Calculated properties

Sc$_{3}$BiN in Pm$\bar{3}$m, no. 221 by r2SCAN => V/N 18 Å³ per atom
Sr$_{3}$Pt$_{2}$Zn$_{9}$ in Immm, no. 71 by r2SCAN => unscreened free-carrier plasma energy ħω_p 4.19 eV, lowest of the three principal unscreened plasma energies 3.48 eV, energy of the lowest plasmon mode 11.68 eV, plasmonic quality factor −ε$_{1}$/ε$_{2}$ at 633 nm 0.82, percentage of solar radiation absorbed by an opaque slab 30 %, luminous transmittance of a 10 nm thick film 33 %
Pca21 ZrO2(100) on F-43m BeSe(100), fit 2 by r²SCAN+rVV10 => interface separation energy 2.15 J m⁻², minimum distance across the interface d$_{min}$ 1.61 angstrom, interface dipole potential -0.897 eV
MgZrSb in P4/nmm, no. 129 by HSE06 => D(E) averaged from about 0.2 eV below to about 0.2 eV above E$_{F}$ 0.215 states/eV per atom
LaCuW2O8 in P-1, holes by HSE06 + spin-orbit coupling => Seebeck coefficient S at T = 600 K and doping concentration 1e+18 cm⁻³ 751 μV K⁻¹, Seebeck coefficient S at T = 600 K and doping concentration 1e+19 cm⁻³ 552 μV K⁻¹, Seebeck coefficient S at T = 600 K and doping concentration 1e+20 cm⁻³ 354 μV K⁻¹, Seebeck coefficient S at T = 600 K and doping concentration 1e+21 cm⁻³ 157 μV K⁻¹
AlSbO$_{4}$ in Cmmm, no. 65, at 600 kelvin by r2SCAN => percentage ratio of third-order to harmonic forces under classical thermal sampling 16, four-phonon percentage of the total scattering rate of heat-carrying phonons 6, off-diagonal contribution to lattice thermal conductivity in percent 3
HfTe$_{3}$ (001) deposited on SiC (100) [F$\bar{4}$3m] by r²SCAN+rVV10 with HSE06 band edges (remark: this method failed a lab check: a barrier's change between two metals on one substrate) => Schottky barrier to the conduction band -0.144 eV, Schottky barrier to the valence band 2.37 eV
CsTl2Sb2Cl9 in P-3m1 by r²SCAN+rVV10 shifted to the HSE06 gap => long-wavelength index of refraction 2.13, electronic contribution to the dielectric constant 4.54, index of refraction at 589 nm 2.28, optical birefringence (λ → ∞) 0.024, birefringence Δn at 589 nm 0.011, reciprocal dispersive power 7.8